Simulation summary

Ca2VO4 (space group Pnma) by r²SCAN+U -> unit-cell volume (28 atoms) 406.3 Å³